Computed values

Rb2CoO3 (space group Cmce, no. 64) was studied in r²SCAN, where its net magnetic moment equals 0.00 μB per formula unit.